r2SCAN with HSE06 band edges gives Li_{Mg} in olivine-type Mg₂GeSe₄ (4c position, (x, y, z) = (0.23, 0.25, 0.5)) a photoluminescence linewidth at 300 K for recombination of a conduction-band electron with the defect in charge state 0 of 0.37 eV.
r2SCAN+rVV10 with HSE06 band edges gives O on Te's site in Ga2Te3 (Cc) (site 4a at 0.13 0.42 0.36) a PL band width W(300 K) for hole capture by the -2 state of 0.30 eV.